Computed values

| compound | symmetry | case | method | remark | average electron effective mass [mₑ] |
|---|---|---|---|---|---|
| Dy2O7V2 | Fd-3m | - | r2SCAN+U | - | 0.60 |
| CaCu6La4S10 | P-1 | - | r2SCAN | - | 1.50 |
| KUTiO5 | C2/c | - | r2SCAN+U | - | 4.30 |
| FeAsP | P2/m | - | WC | doubtful: the gap is so narrow that the bands may be inverted | 1.23 |
| K3SbO4 | P-43n | -1.5% biaxial strain in the (001) plane | r2SCAN | - | 0.50 |
| AlF4K | P4/mmm | - | r2SCAN | - | 0.56 |
| O4Rb4Ru | I4/m | - | r2SCAN | - | 40.00 |
| Pb5CdSeTe5 | P3m1 | -0.8% biaxial strain in the (0001) plane | SCAN+rVV10 | - | 0.18 |
| FeLa4OS6 | Cm | - | r2SCAN | - | 8.60 |
| BiCuS3 | Pnma | - | r2SCAN | - | 0.31 |
| Br5K4Rb | I4/mmm | - | r2SCAN+rVV10 | - | 0.39 |
| Hg4MgSeTe4 | Imm2 | - | HSE06 | - | 0.04 |